Computed values

| compound | space group | functional | vibrational contribution to the entropy at 50 K [J/(mol K)] | vibrational contribution to the entropy at 100 K [J/(mol K)] | vibrational contribution to the entropy at 200 K [J/(mol K)] | vibrational contribution to the entropy at 298 K [J/(mol K)] | vibrational contribution to the entropy at 600 K [J/(mol K)] | vibrational contribution to the entropy at 1000 K [J/(mol K)] | experimental value |
|---|---|---|---|---|---|---|---|---|---|
| AgCrSnSe4 | Imma | r2SCAN meta-GGA | 34.3 | 97.3 | 195.3 | 259.7 | 378.7 | 467.6 | - |
| ordered Sn2Se0.5S2.5 | C2/m, no. 12 | r²SCAN+rVV10 | 25.0 | 68.5 | 137.0 | 183.0 | 267.5 | 330.5 | - |
| CuRhSnS4 | Imma | r2SCAN meta-GGA | 14.7 | 53.2 | 130.2 | 189.0 | 303.8 | 391.3 | - |
| scheelite-type CaSeO4 | - | r2SCAN meta-GGA | 6.0 | 26.4 | 73.2 | 112.8 | 199.2 | 271.2 | - |
| NiSi(BO3)2 | R-3, no. 148 | r²SCAN+U | 2 | 13 | 55 | 101 | 223 | 335 | - |
| LiN3 | C2/m, no. 12 | r2SCAN meta-GGA | 3.6 | 18.0 | 49.6 | 74.8 | 128.0 | 172.4 | standard entropy 72 J/(mol K) |
| Zr3Zn3N | Fd-3m, no. 227 | r2SCAN meta-GGA | 14.7 | 63.0 | 149.1 | 209.3 | 324.8 | 413.0 | - |
| La3ScO6 | Cmc2_1, no. 36 | r2SCAN meta-GGA | 18 | 65 | 161 | 238 | 396 | 519 | - |